EV93 run on zinc metavanadate (ZnV2O6) (No. 38), neutral vacancy on the O sublattice (v_O) (1-fold site), 36-atom cell finished: total spin magnetic moment of the cell = 2.003 Bohr magnetons, maximum local spin moment = 1.158 Bohr magnetons
r2SCAN run on TiBiS2 (No. 13) finished: stiffness coefficient c46 = -8.0 GPa
r2SCAN with HSE06 band edges run on AgKO (No. 139), O-site C (CO), in the growth that favours it most finished: formation energy at the VBM for charge state +2 = 6.86 eV, formation energy at the VBM for charge state +1 = 6.93 eV, formation energy at the VBM for charge state 0 = 8.58 eV, formation energy at the VBM for charge state -1 = 10.88 eV
LDA run on ZrAg2In (F-43m) finished: cell volume per atom = 18 Å³/atom